formula; symmetry; system; theory; remark; result
BaAsF; Cmcm; +2% biaxial strain in the (001) plane, other dimensions held; rev-vdW-DF2; doubtful; electronic DOS in a window of about ±0.2 eV centered on the Fermi energy 0.180 states/eV per atom
PdH2S4O14; P21/c; -; r²SCAN+rVV10; -; "per-atom electron population of the occupied Pd(4d) states 8.4; Pd 4d-band center vs. VBM (occupied states) -1.91 eV; per-atom electron population of the occupied H(1s) states 0.3; H 1s-band center vs. VBM (occupied states) -9.57 eV; per-atom electron population of the occupied S(3p) states 1.2; S 3p-band center vs. VBM (occupied states) -7.01 eV"